Formula & Space group & Functional & Result \\
\hline
tetragonal ThIr$_{2}$CdBi$_{2}$ & P$\bar{4}$m2, #115 & r2SCAN+rVV10 & magnetic moment 0.00 μB/formula unit \\
Fr2PoO3 & P-1 & r2SCAN & magnetic moment 0.00 μB/formula unit \\
hexagonal Ga$_{6}$As$_{4}$O$_{15}$ & P6$_{3}$mc, #186 & r2SCAN & total spin moment 0.00 μB per formula unit \\
monoclinic Zr$_{2}$Br$_{6}$Cl & C2/m, #12 & vdW-DF-cx & net moment 0.00 μB/formula unit \\
orthorhombic LiSi$_{2}$N$_{3}$ & Cmc2$_{1}$, #36 & r2SCAN & total magnetic moment per formula unit 0.00 μB \\
hexagonal Hf$_{2}$PbB$_{3}$ & P$\bar{6}$m2, #187 & r2SCAN & magnetic moment per formula unit 0.00 μB \\
monoclinic K$_{3}$NpSn$_{2}$Se$_{6}$ & C2/m, #12 & r2SCAN+rVV10 & magnetic moment per formula unit 0.00 μB \\
tetragonal UMn$_{4}$Al$_{8}$ & I4/mmm, #139 & LDA & total magnetic moment 1.29 μB per formula unit \\